DFT (PBEsol) run on Ir2LaMg4 (100) surface in P42/mnm, tetragonal, 4.2 Å slab finished: surface formation energy = 1.24 J/m^2
DFT (r2SCAN) run on Sn4In8Zn3TcP16 (112) surface in P-4m2, tetragonal finished: surface formation energy = 0.74 J/m^2